First-principles data

Ag2SeO3 (space group P21/c), F on O's site, site 4e at 0.31 0.22 0.81
functional: r²SCAN with HSE06 band edges
E_ZPL (hole capture, initial charge 0): 2.10 eV
lattice reorganization energy λ (h⁺ capture, initial q = 0): 1.26 eV
average vibrational quantum for hole capture by a center of charge 0: 17 meV
lower bound on the Huang–Rhys factor S for hole capture in charge state 0: 74.9
classical activation energy for non-radiative capture of a hole by the defect with charge 0: 0.14 eV
emission peak energy for radiative hole capture in charge state 0: 0.84 eV

aluminum oxide (space group No. 33), nitrogen atom occupying an oxygen lattice site, site 4a at 0.02 0.82 0.13
functional: r²SCAN with HSE06 band edges
remark: further charges may be stable
ZPL energy for electron capture by the 0 charge state: 4.83 eV
lattice relaxation energy for electron capture by the 0 charge state: 1.62 eV
mean phonon energy E_ph for capture of an electron by the 0 charge state: 81 meV
lower-bound estimate of the Huang–Rhys parameter S for electron trapping in charge state 0: 20.1
luminescence band maximum for radiative capture of an electron by the defect with charge 0: 3.21 eV

lithium hafnate (space group No. 15), manganese atom occupying a hafnium lattice site
functional: r²SCAN with HSE06 band edges
remark: further charges may be stable
E_ZPL (hole capture, initial charge -1): 3.23 eV
lattice reorganization energy λ (h⁺ capture, initial q = -1): 1.33 eV
average vibrational quantum for hole capture by a center of charge -1: 65 meV
lower bound on the Huang–Rhys factor S for hole capture in charge state -1: 20.4
classical activation energy for non-radiative capture of a hole by the defect with charge -1: 0.68 eV
emission peak energy for radiative hole capture in charge state -1: 1.90 eV

Te2O3F2 (space group P-1), interstitial H
functional: r²SCAN+rVV10 with HSE06 band edges
E_ZPL (hole capture, initial charge 0): 3.35 eV
lattice reorganization energy λ (h⁺ capture, initial q = 0): 1.93 eV
average vibrational quantum for hole capture by a center of charge 0: 41 meV
lower bound on the Huang–Rhys factor S for hole capture in charge state 0: 47.0
classical activation energy for non-radiative capture of a hole by the defect with charge 0: 0.26 eV
emission peak energy for radiative hole capture in charge state 0: 1.42 eV

Cu2Se3Si (space group No. 9), nickel atom occupying a copper lattice site, site 4a at 0.01 0.25 0.5
functional: r²SCAN with HSE06 band edges
ZPL energy for electron capture by the +1 charge state: 0.84 eV
lattice relaxation energy for electron capture by the +1 charge state: 0.10 eV
luminescence band maximum for radiative capture of an electron by the defect with charge +1: 0.75 eV
PL FWHM (300 K, electron capture, initial charge +1): 0.17 eV

luzonite Ga0.75Al0.25As, arsenic antisite on the gallium site
functional: HSE06
remark: further charges may be stable
E_ZPL (hole capture, initial charge 0): 0.99 eV
lattice reorganization energy λ (h⁺ capture, initial q = 0): 0.13 eV
average vibrational quantum for hole capture by a center of charge 0: 29 meV
lower bound on the Huang–Rhys factor S for hole capture in charge state 0: 4.4
classical activation energy for non-radiative capture of a hole by the defect with charge 0: 1.48 eV
emission peak energy for radiative hole capture in charge state 0: 0.87 eV

Cu2Al2TeS3 (space group C2), S vacancy, site 4c at 0.25 0.28 0.74
functional: r²SCAN with HSE06 band edges
remark: further charges may be stable
E_ZPL (hole capture, initial charge -1): 1.79 eV
lattice reorganization energy λ (h⁺ capture, initial q = -1): 0.23 eV
average vibrational quantum for hole capture by a center of charge -1: 29 meV
lower bound on the Huang–Rhys factor S for hole capture in charge state -1: 8.0
classical activation energy for non-radiative capture of a hole by the defect with charge -1: 2.68 eV
emission peak energy for radiative hole capture in charge state -1: 1.56 eV

Mg2Te3Zn (space group No. 9), magnesium vacancy, site 4a at 0 0.08 0
functional: r²SCAN+rVV10 with HSE06 band edges
ZPL energy for electron capture by the -1 charge state: 1.57 eV
lattice relaxation energy for electron capture by the -1 charge state: 0.34 eV
mean phonon energy E_ph for capture of an electron by the -1 charge state: 22 meV
lower-bound estimate of the Huang–Rhys parameter S for electron trapping in charge state -1: 15.4
classical ΔE_b for nonradiative electron capture at charge -1: 1.11 eV
luminescence band maximum for radiative capture of an electron by the defect with charge -1: 1.23 eV